DFT results

compound & space group & theory & bulk modulus [GPa] \\
\hline
Na2In3Br5 & C2/m & PBEsol & 18 \\